Crystal & Symmetry & Case & Method & Remark & Result \\
\hline
SrIn & Fdd2 & electrons & r2SCAN + spin-orbit coupling & The undoped crystal's own electrons and holes change the coefficient by 10 μV/K or more up to 10²⁰ per cm³ at 300 K, up to 10²⁰ at 600 K and up to 10²¹ at 900 K, and the second set's often at heavier doping and lower temperature too. Those values hang on the overlap, and on giving electrons and holes the same relaxation time. r2SCAN can close a real gap. HSE06 gives these bands no gap & thermoelectric power at 600 K and a carrier density of 1e+18 cm⁻³ -65 μV/K; thermoelectric power at 600 K and a carrier density of 1e+19 cm⁻³ -66 μV/K; thermoelectric power at 600 K and a carrier density of 1e+20 cm⁻³ -76 μV/K; thermoelectric power at 600 K and a carrier density of 1e+21 cm⁻³ -76 μV/K \\
Ba4RuIr2O10 & Cmc21 & - & r2SCAN meta-GGA & - & cell volume per atom 15 Å3/atom \\
CO2 & P42/mnm & at 2 GPa & TASK & doubtful: the k-points may have missed a band edge, or a crossing of bands & CBM effective mass 3.30 mₑ \\
Bi$_{2}$Ga$_{4}$In$_{5}$ & C2/m & - & r2SCAN meta-GGA & - & zz component of the Bi electric-field-gradient tensor in its principal axis system 15.8 ×10²¹ V/m²; EFG asymmetry parameter η at the Bi site 0.19; magnitude of C$_{Q}$(Bi) 161 MHz; highest nuclear quadrupole resonance frequency of bismuth 26.8 MHz \\
C$_{12}$H$_{14}$AgF$_{6}$N$_{6}$Sb & C2/c & - & r2SCAN+rVV10 & - & cell volume per atom 10 Å3/atom \\
Au$_{2}$ThSi$_{2}$ & I4/mmm & - & r2SCAN + spin-orbit coupling & The undoped crystal's own electrons and holes change the coefficient by 10 μV/K or more up to 10²¹ per cm³ at 300 K, up to 10²¹ at 600 K and up to 10²¹ at 900 K, and the second set's often at heavier doping and lower temperature too. Those values, of which some even have their sign reversed, hang on the overlap, and on giving electrons and holes the same relaxation time. r2SCAN can close a real gap & intrinsic σ/τ at 300 K 330 ×10¹⁸ per Ω m s; intrinsic σ/τ at 600 K 330 ×10¹⁸ per Ω m s; intrinsic σ/τ at 900 K 320 ×10¹⁸ per Ω m s \\
GdTmAg2O4 & P-3m1 & - & r2SCAN shifted to the HSE06 gap & - & refractive index in the long-wavelength limit 2.10; high-frequency relative permittivity 4.40; refractive index at 589 nm 2.17; double refraction at long wavelengths 0.072; Δn at 589 nm 0.094; Abbe number 20 \\
Li2LaScTe4 & P2/m & - & GGA-PBEsol & - & calculated energy band gap 0.7 eV \\